DFT results

When Na2In2TeSe3 [C2, No. 5] is calculated with hybrid DFT (HSE06), the V/N is 32.5 Å³/atom.